Li2AgAsI6 (R-3), 2 GPa; r2SCAN; mean atomic volume 29.7 Å^3/atom